Crystal & Symmetry & Functional & Result \\
\hline
Sr3NbFe2S9 & P-3m1 & OFR2 & unit cell volume 307.1 Å³; number of formula units Z 1; volume per atom 20.48 Å³ \\
SbCl$_5$ & #194 & rev-vdW-DF2 & cell volume (12 atoms) 374.5 Å³ \\
Au$_3$Cu & #59 & PBEsol & unit cell volume 125.8 Å³; number of atoms in the cell 8 \\
Cu$_6$SnPb & #25 & optB88-vdW & cell volume (8 atoms) 130.2 Å³; volume per atom 16.28 Å³ \\
TiGeO$_4$ & #216 & PBEsol & unit cell volume (24 atoms) 543.3 Å³ \\
ScMnSb2 & P4/nmm & r2SCAN & unit cell volume 179.1 Å³; number of atoms in the cell 8; volume per atom 22.39 Å³ \\
SrAu$_4$Sb & #216 & HSE06 & cell volume 521.2 Å³; number of formula units Z 4 \\
MgZn$_3$S$_4$ & #215 & PET-OMat-S (machine-learned potential) & unit cell volume 167.3 Å³; number of atoms in the cell 8 \\
wurtzite CdTe & - & Stillinger-Weber (force field) & unit cell volume 135.9 Å³; number of formula units Z 2; volume per atom 33.98 Å³ \\
Sc$_2$WC$_2$ & #15 & r2SCAN & unit cell volume 279.6 Å³; number of formula units Z 4 \\
NaIn$_2$GaF$_6$ & #225 & MS1 & cell volume 608.9 Å³; number of atoms in the cell 40 \\
Os$_2$PO$_5$ & #141 & PBEsol & cell volume (Z = 4) 369.4 Å³; volume per atom 11.54 Å³ \\
NiCu$_5$Al$_2$ & #166 & PET-OMat-S (machine-learned potential) & unit cell volume (hexagonal axes) 292.9 Å³; number of formula units Z 3; volume per atom 12.20 Å³ \\
Pb$_2$GeSiO$_8$ & #12 & PBEsol & volume of the conventional unit cell 269.7 Å³; number of atoms in the cell 24; volume per atom 11.24 Å³ \\
La2NiZn & Amm2 & HISS & volume of the conventional unit cell 211.3 Å³; number of atoms in the cell 8; volume per atom 26.41 Å³ \\
SnO$_2$ & #62 & r2SCAN & volume of the unit cell (12 atoms) 158.2 Å³ \\
spinel CdIn2O4 & Fd-3m & r2SCAN & unit cell volume 778.9 Å³; number of atoms in the cell 56 \\
CuZnP2O7 & C2 & r2SCAN & cell volume (22 atoms) 238.5 Å³ \\
WTiZrSnS$_8$ & #2 & HSE06 & conventional cell volume 265.7 Å³; number of formula units Z 1 \\
ScB & R-3m & LDA & volume of the conventional unit cell (hexagonal axes, Z = 6) 156.6 Å³ \\
NiTa$_2$ & #225 & PBEsol & cell volume (12 atoms) 203.3 Å³ \\
FeSi$_3$ & #129 & r2SCAN & cell volume V 109.5 Å³; number of formula units Z 2 \\
TaNbW2C2 & Pm & PBEsol & cell volume V 77.71 Å³; number of formula units Z 1 \\
WCrO$_4$ & #71 & HSE06 & cell volume 125.2 Å³; number of formula units Z 2; volume per atom 10.44 Å³ \\
Ag$_2$InAlS$_2$Se$_2$ & #1 & LDA & unit cell volume 186.0 Å³; number of formula units Z 1 \\
SrCaMg$_2$Hg$_4$Al$_4$ & #12 & r2SCAN & conventional cell volume 542.4 Å³; number of formula units Z 2 \\
VCo$_3$N & #123 & PBEsol & volume of the unit cell 50.74 Å³; number of atoms in the cell 5 \\
Zn$_2$SnGeO$_6$ & #146 & PBE & unit cell volume (hexagonal axes) 334.1 Å³; number of atoms in the cell 30; volume per atom 11.14 Å³ \\
Ba$_3$Y$_4$O$_9$ & #146 & PBEsol & unit cell volume (hexagonal axes, Z = 3) 799.6 Å³; volume per atom 16.66 Å³ \\
VWZr$_2$C$_4$ & #166 & PBEsol & cell volume (hexagonal axes) 263.6 Å³; number of atoms in the cell 24; volume per atom 10.98 Å³ \\
CaHgGa2Br8 & R-3 & r²SCAN+rVV10 & cell volume (hexagonal axes, Z = 3) 1139 Å³; volume per atom 31.64 Å³ \\
HfSnO$_4$ & #65 & PET-OMAD-S (machine-learned potential) & unit cell volume 147.6 Å³; number of formula units Z 2; volume per atom 12.30 Å³ \\